Computed values

Ti$_8$ON$_7$ (Fm$\bar{3}$m); DFT-r2SCAN; dω/dP of the highest-frequency phonon: 2.9 cm-1/GPa; Grueneisen coefficient of the highest-lying vibrational mode: 1.21; lowest mode Grüneisen constant from 50 cm-1 upwards: 0.98; bulk modulus of elasticity: 283 GPa
β-Al1.5Ga0.5O3/β-Al0.5Ga1.5O3 on β-AlGaO3(001); a dielectric-dependent hybrid + spin-orbit coupling; barrier height for electrons going from β-Al$_{1.5}$Ga$_{0.5}$O$_3$ to β-Al$_{0.5}$Ga$_{1.5}$O$_3$: -0.989 eV; calculated bandgap of β-Al$_{1.5}$Ga$_{0.5}$O$_3$: 6.909 eV; calculated bandgap of β-Al$_{0.5}$Ga$_{1.5}$O$_3$: 5.659 eV
Ni$_3$Zn$_2$B (C2/m); r2SCAN+SOC; mean density of states in a window of roughly ±0.4 eV centred on E$_F$: 0.394 states/eV per atom
(10$\bar{1}$1)-oriented TiS surface (P$\bar{6}$m2), top layer S, then Ti; DFT-r2SCAN; electron work function: 3.89 eV